crystal	symmetry	case	functional	remark	result
BaSrGa4O8	P-31m, No. 162	-	RS-DDH	-	calculated VBM–CBM gap 5.79 eV
BaAgAlF6	P312, No. 149	pressure: 3 GPa	HSE06+BSE	-	exciton binding energy (lowest direct state) 2.364 eV; reflectance R at λ = 589 nm 4.609 %; optical constant n at 589 nm 1.547
orthorhombic LaScO3 (001)/cubic Ni (110)	-	-	r2SCAN+rVV10	this method missed its lab check	out-of-plane static dielectric constant of the film material (bulk value) 29.9; bulk-crystal electronic permittivity of the film material in the film's out-of-plane direction 4.74
cubic rubidium tetrahydridoborate	F-43m, No. 216	-	r2SCAN shifted to the HSE06 gap	-	optical absorption edge at 10 μm⁻¹ (direct transitions only) 7.53 eV; coefficient of direct absorption for 589 nm light 0.00 per μm; photovoltaic efficiency limit of a 0.5 μm film from direct optical transitions 0.0 %
SrZnBiF	P4/nmm, No. 129	-	r2SCAN	elastically unstable	calculated density 6.94 g/cm³
YPdCu2Ga4	R-3m	-	r2SCAN	-	mean Y Bader volume 16.5 Å3; mean Pd Bader volume 17.6 Å3; mean Cu Bader volume 14.7 Å3; mean Ga Bader volume 16.8 Å3
Sb2InSn	P4/mmm, No. 123	-	HISS	-	lowest Γ-point phonon frequency excluding acoustic modes (imaginary reported as negative) 27.66 cm-1
MgAg8	I4/mmm, No. 139	-	r2SCAN	-	real part ε1 of the complex permittivity for 633 nm light -18; imaginary part of the dielectric constant at a wavelength of 633 nm 1.8